DFT results

Crystal; Symmetry; Functional; Energy of formation [eV/atom]
CaLiGe2; Pnma; r²SCAN; -0.58